First-principles data

formula  symmetry  theory  result
Ca3Y2ScTe6  #12  r2SCAN+rVV10  total DOS at the Fermi energy calculated with SOC 0.46 per eV per atom
V12MnSn3  #47  DFT-r2SCAN  total DOS at the Fermi energy calculated with SOC 0.84 per eV per atom
TaFe  #166  DFT-r2SCAN  total DOS at the Fermi energy calculated with SOC 0.78 per eV per atom; atomization energy per atom with SOC 6.16 eV/atom
Ba2MgAu6Al  #166  DFT-r2SCAN  total DOS at the Fermi energy calculated with SOC 0.43 per eV per atom
CaPtAuAl2  I4mm  DFT-r2SCAN  total DOS at the Fermi energy calculated with SOC 0.46 per eV per atom
ScTaCoRu  #99  DFT-r2SCAN  total DOS at the Fermi energy calculated with SOC 0.49 per eV per atom; atomization energy per atom with SOC 6.02 eV/atom
MgIrZnSi  P-3m1  DFT-r2SCAN  total DOS at the Fermi energy calculated with SOC 0.17 per eV per atom; atomization energy per atom with SOC 4.09 eV/atom
Cs2LaNp3O12  #166  DFT-r2SCAN  total DOS at the Fermi energy calculated with SOC 0.79 per eV per atom